Simulation summary

## Zr$_2$MoAu [P4/mmm]
HSE06 results
volume of the unit cell (4 atoms): 76.56 Å³
volume per atom: 19.14 Å³

## Mg$_3$TeO$_6$ [R$\bar{3}$]
HSE06 results
volume of the unit cell (hexagonal axes): 659.4 Å³
number of atoms in the cell: 60

## Sr2AlNbO6 [P4/mmm]
r2SCAN results
volume of the unit cell (Z = 1): 120.5 Å³
volume per atom: 12.05 Å³

## Y4RuAu [C2/c]
r2SCAN results
volume of the unit cell: 627.6 Å³
number of atoms in the cell: 24
volume per atom: 26.15 Å³

## ReIr$_8$ [I4/mmm]
HSE12 results
volume of the unit cell (Z = 2): 251.3 Å³

## Ga$_3$NAs$_2$ [I$\bar{4}$m2]
r2SCAN results
volume of the unit cell (Z = 2): 221.0 Å³

## AgZnAsO4 [I-4]
MACE-MPA-0+D3(BJ) (machine-learned potential) results
volume of the unit cell (14 atoms): 210.2 Å³

## Mg$_4$GaSn [P4/mmm]
PBEsol results
volume of the unit cell: 143.5 Å³
number of formula units Z: 1

## Sr$_2$BN$_2$Br [R$\bar{3}$m]
PET-OMat-S (machine-learned potential) results
volume of the unit cell (hexagonal axes, 18 atoms): 400.4 Å³

## BaMo6S8 [R-3]
PET-OMat-S (machine-learned potential) results
volume of the unit cell (hexagonal axes): 906.8 Å³
number of formula units Z: 3

## Pt$_2$Si [P$\bar{6}$2m]
PBEsol results
volume of the unit cell (Z = 3): 129.3 Å³

## La$_2$MoO$_6$ [Ccce]
r2SCAN results
volume of the unit cell: 540.4 Å³
number of atoms in the cell: 36

## WPt$_4$ [I4/m]
PET-MAD-S 1.6 (machine-learned potential) results
volume of the unit cell: 152.5 Å³
number of atoms in the cell: 10
volume per atom: 15.25 Å³

## ZrCoSn [P-62m]
r2SCAN results
volume of the unit cell (9 atoms): 158.8 Å³

## Mn$_3$Au [P4/mmm]
r2SCAN results
volume of the unit cell (Z = 3): 185.9 Å³

## SnMoSe$_4$ [C2/m]
r²SCAN+rVV10 results
volume of the unit cell: 294.8 Å³
number of atoms in the cell: 12